Computed values

Crystal, Space group, Theory, Result
ScNb3B8, P6/mmm, r2SCAN, cell volume 111.8 Å³; number of formula units Z 1
K2Hg3Sn2S8, Aea2, MS2, cell volume (Z = 4) 1701 Å³; volume per atom 28.35 Å³